DFT results

- In<sub>4</sub>RhNiEu<sub>2</sub> in Amm2, no. 38: r2SCAN cell volume V (Z = 2) 359.5 Å³
- Hg<sub>6</sub>TeS<sub>5</sub> in P31m, no. 157: PET-OMat-S+D3(BJ) (machine-learned potential) cell volume V 328.3 Å³, number of formula units Z 1
- ScGdO<sub>3</sub> in P3m1, no. 156: MACE-MPA-0 (machine-learned potential) cell volume V 64.87 Å³, number of atoms in the cell 5
- PtLiK<sub>3</sub>O<sub>4</sub> in C2/c, no. 15: r2SCAN cell volume V 582.1 Å³, number of formula units Z 4
- PdPt<sub>3</sub>GeSi<sub>3</sub> in Pm, no. 6: PET-OMAD-S (machine-learned potential) cell volume V 120.9 Å³, number of atoms in the cell 8
- Be<sub>2</sub>Co<sub>3</sub>Fe<sub>3</sub> in P4mm, no. 99: revTPSS cell volume V 79.12 Å³, number of atoms in the cell 8
- AlZnIr<sub>2</sub> in P4/mmm, no. 123: SevenNet-0 (machine-learned potential) cell volume V 56.56 Å³, number of atoms in the cell 4
- CoThYC<sub>2</sub> in I4mm, no. 107: r2SCAN cell volume V 168.3 Å³, number of formula units Z 2
- Fe<sub>3</sub>CuNa<sub>2</sub>O<sub>8</sub> in P1, no. 1: r2SCAN cell volume V 160.6 Å³, number of formula units Z 1
- Bi4Sb4Se5STe6 in Pm: PBE+D3(BJ) cell volume V 590.7 Å³, number of formula units Z 1, volume per atom 29.53 Å³
- HgLi<sub>4</sub>P<sub>2</sub> in R-3m, no. 166: r2SCAN cell volume V (hexagonal axes) 397.0 Å³, number of atoms in the cell 21
- Ti<sub>4</sub>TaHf in C2/m, no. 12: r2SCAN cell volume V (Z = 2) 217.4 Å³
- Ti6InSb in Amm2: r2SCAN cell volume V 287.5 Å³, number of atoms in the cell 16
- CoCu2 in Cmcm: PBEsol cell volume V 132.8 Å³, number of atoms in the cell 12, volume per atom 11.07 Å³
- SnSi4CGe4 in P1: PBEsol cell volume V (10 atoms) 195.9 Å³, volume per atom 19.59 Å³
- GaLiCl<sub>3</sub> in Pnma, no. 62: r2SCAN cell volume V (40 atoms) 902.4 Å³, volume per atom 22.56 Å³
- Cu<sub>4</sub>TaHf<sub>3</sub> in P4/mmm, no. 123: PBEsol cell volume V (Z = 1) 126.6 Å³
- WSnO<sub>5</sub> in Pmn2<sub>1</sub>, no. 31: PET-OMAD-S (machine-learned potential) cell volume V (14 atoms) 196.7 Å³
- Rh<sub>4</sub>Y<sub>13</sub>Sb<sub>9</sub>Te<sub>4</sub> in P-1, no. 2: r2SCAN cell volume V (30 atoms) 832.8 Å³
- RhRu in R-3m, no. 166: revTPSS cell volume V (hexagonal axes, Z = 3) 81.48 Å³
- HfPtS4 in P2/m: LDA cell volume V (6 atoms) 114.4 Å³
- Fe<sub>4</sub>Mo in P-1, no. 2: CHGNet 0.3.0 (machine-learned potential) cell volume V (Z = 1) 60.70 Å³
- ellisite (Tl<sub>3</sub>AsS<sub>3</sub>): WC cell volume V (hexagonal axes) 534.9 Å³, number of formula units Z 3
- KV<sub>3</sub>O<sub>12</sub>Se<sub>2</sub> in P6<sub>3</sub>, no. 173: r2SCAN+rVV10 cell volume V 485.3 Å³, number of formula units Z 2, volume per atom 13.48 Å³